We ran r²SCAN on Sr<sub>2</sub>Pt<sub>4</sub>Zn<sub>3</sub>Ge (P-4m2) and found that its 450 nm reflectance is 51 %, its 550 nm reflectance is 60 %, its 633 nm reflectance is 62 % and its 650 nm reflectance is 62 %. We ran r²SCAN on Y2NiAg (Amm2) (+6.75% shear strain between [001] and [100]) and found that its average nearest-neighbor distance ⟨d<sub>NN</sub>⟩ is 2.832 Å, its shortest Y–neighbor distance in the first coordination shell is 2.928 Å and its maximum distance from Y to its first-shell neighbors is 3.117 Å.